[a learned potential] non-crystalline Ge34Sb16Te42Se8 (at.%): volumetric mass density = 5.493 g cm⁻³, number density = 31.784 atoms/nm³, average coordination number = 3.086
[HSE] ordered ZnSe0.125Te0.875 (P3m1, trigonal): heat of formation = -0.63 eV/atom